1. SrCu2GeS4 [P3221], holes: HSE06 + SOC Seebeck coefficient at 600 K (doping 1e+18 per cm³) 605 μV/K, Seebeck coefficient at 600 K (doping 1e+19 per cm³) 407 μV/K, Seebeck coefficient at 600 K (doping 1e+20 per cm³) 217 μV/K, Seebeck coefficient at 600 K (doping 1e+21 per cm³) 77 μV/K
2. KPrO2 [R-3m], electrons: r²SCAN + SOC Seebeck coefficient at 600 K (doping 1e+18 per cm³) -642 μV/K, Seebeck coefficient at 600 K (doping 1e+19 per cm³) -444 μV/K, Seebeck coefficient at 600 K (doping 1e+20 per cm³) -251 μV/K, Seebeck coefficient at 600 K (doping 1e+21 per cm³) -91 μV/K
3. CaZn2N2 [P-3m1], electrons: HSE06 + SOC Seebeck coefficient at 600 K (doping 1e+18 per cm³) -370 μV/K, Seebeck coefficient at 600 K (doping 1e+19 per cm³) -184 μV/K, Seebeck coefficient at 600 K (doping 1e+20 per cm³) -59 μV/K
4. orthorhombic K2GeAs2 [Ibam], electrons as charge carriers: r²SCAN + SOC (remark: The undoped crystal's own electrons and holes change the coefficient by 10 μV/K or more up to 10¹⁸ per cm³ at 900 K, and the second set's often at heavier doping and lower temperature too. Those values hang on the gap, and on giving electrons and holes the same relaxation time. r2SCAN usually makes a gap too narrow. HSE06 gives these bands a gap of 1.58 eV) Seebeck coefficient at 600 K (doping 1e+18 per cm³) -699 μV/K, Seebeck coefficient at 600 K (doping 1e+19 per cm³) -501 μV/K, Seebeck coefficient at 600 K (doping 1e+20 per cm³) -307 μV/K, Seebeck coefficient at 600 K (doping 1e+21 per cm³) -136 μV/K
5. Ta4Ir5Sb5 [I-4], electrons: HSE06 + SOC Seebeck coefficient at 600 K (doping 1e+18 per cm³) -606 μV/K, Seebeck coefficient at 600 K (doping 1e+19 per cm³) -408 μV/K, Seebeck coefficient at 600 K (doping 1e+20 per cm³) -218 μV/K, Seebeck coefficient at 600 K (doping 1e+21 per cm³) -61 μV/K
6. orthorhombic Li2CaTa2O7 [Cmcm], p-type conduction: r²SCAN + SOC (remark: The holes are so heavy that they may hop rather than move in bands, which the calculation assumes) Seebeck coefficient at 600 K (doping 1e+18 per cm³) 847 μV/K, Seebeck coefficient at 600 K (doping 1e+19 per cm³) 649 μV/K, Seebeck coefficient at 600 K (doping 1e+20 per cm³) 451 μV/K, Seebeck coefficient at 600 K (doping 1e+21 per cm³) 256 μV/K
7. stillwellite-type BaBPO5, p-type conduction: r²SCAN + SOC Seebeck coefficient at 600 K (doping 1e+18 per cm³) 700 μV/K, Seebeck coefficient at 600 K (doping 1e+19 per cm³) 501 μV/K, Seebeck coefficient at 600 K (doping 1e+20 per cm³) 304 μV/K, Seebeck coefficient at 600 K (doping 1e+21 per cm³) 110 μV/K
8. K2CuP [Cmcm], holes: HSE06 + SOC Seebeck coefficient at 600 K (doping 1e+18 per cm³) 728 μV/K, Seebeck coefficient at 600 K (doping 1e+19 per cm³) 530 μV/K, Seebeck coefficient at 600 K (doping 1e+20 per cm³) 336 μV/K, Seebeck coefficient at 600 K (doping 1e+21 per cm³) 163 μV/K
9. ramsdellite TiO2 [Pnma], p-type conduction: r²SCAN + SOC Seebeck coefficient at 600 K (doping 1e+18 per cm³) 727 μV/K, Seebeck coefficient at 600 K (doping 1e+19 per cm³) 529 μV/K, Seebeck coefficient at 600 K (doping 1e+20 per cm³) 333 μV/K, Seebeck coefficient at 600 K (doping 1e+21 per cm³) 157 μV/K
10. orthorhombic Ca3SiO [Imma], p-type conduction: r²SCAN + SOC (remark: The undoped crystal's own electrons and holes change the coefficient by 10 μV/K or more up to 10¹⁸ per cm³ at 600 K and up to 10¹⁹ at 900 K, and the second set's often at heavier doping and lower temperature too. Those values hang on the gap, and on giving electrons and holes the same relaxation time. r2SCAN usually makes a gap too narrow. HSE06 gives these bands a gap of 0.58 eV) Seebeck coefficient at 600 K (doping 1e+18 per cm³) 208 μV/K, Seebeck coefficient at 600 K (doping 1e+19 per cm³) 290 μV/K, Seebeck coefficient at 600 K (doping 1e+20 per cm³) 131 μV/K, Seebeck coefficient at 600 K (doping 1e+21 per cm³) 48 μV/K
11. gamma-BaAlF5, electrons as charge carriers: r²SCAN + SOC Seebeck coefficient at 600 K (doping 1e+18 per cm³) -497 μV/K, Seebeck coefficient at 600 K (doping 1e+19 per cm³) -302 μV/K, Seebeck coefficient at 600 K (doping 1e+20 per cm³) -126 μV/K
12. C8H10CdK2N2 [C2/c], holes: r²SCAN + SOC Seebeck coefficient at 600 K (doping 1e+18 per cm³) 713 μV/K, Seebeck coefficient at 600 K (doping 1e+19 per cm³) 515 μV/K, Seebeck coefficient at 600 K (doping 1e+20 per cm³) 315 μV/K, Seebeck coefficient at 600 K (doping 1e+21 per cm³) 112 μV/K
13. orthorhombic Sb2O2(SO4) [P21212], electrons as charge carriers: HSE06 + SOC Seebeck coefficient at 600 K (doping 1e+18 per cm³) -704 μV/K, Seebeck coefficient at 600 K (doping 1e+19 per cm³) -506 μV/K, Seebeck coefficient at 600 K (doping 1e+20 per cm³) -312 μV/K, Seebeck coefficient at 600 K (doping 1e+21 per cm³) -144 μV/K
14. ScGaO3 [R-3], holes: HSE06 + SOC Seebeck coefficient at 600 K (doping 1e+18 per cm³) 852 μV/K, Seebeck coefficient at 600 K (doping 1e+19 per cm³) 654 μV/K, Seebeck coefficient at 600 K (doping 1e+20 per cm³) 456 μV/K, Seebeck coefficient at 600 K (doping 1e+21 per cm³) 259 μV/K
15. monoclinic CsTh2(PO4)3 [C2/c], electrons as charge carriers: r²SCAN + SOC (remark: The electrons are so heavy that they may hop rather than move in bands, which the calculation assumes) Seebeck coefficient at 600 K (doping 1e+18 per cm³) -824 μV/K, Seebeck coefficient at 600 K (doping 1e+19 per cm³) -626 μV/K, Seebeck coefficient at 600 K (doping 1e+20 per cm³) -427 μV/K, Seebeck coefficient at 600 K (doping 1e+21 per cm³) -226 μV/K
16. ErPtSb [F-43m], holes: r²SCAN + SOC (remark: The undoped crystal's own electrons and holes change the coefficient by 10 μV/K or more up to 10¹⁸ per cm³ at 300 K, up to 10¹⁹ at 600 K and up to 10¹⁹ at 900 K, and the second set's often at heavier doping and lower temperature too. Those values hang on the gap, and on giving electrons and holes the same relaxation time. In the DFT code and without spin-orbit coupling, HSE06 gives these bands a gap of 0.67 eV) Seebeck coefficient at 600 K (doping 1e+18 per cm³) 58 μV/K, Seebeck coefficient at 600 K (doping 1e+19 per cm³) 234 μV/K, Seebeck coefficient at 600 K (doping 1e+20 per cm³) 107 μV/K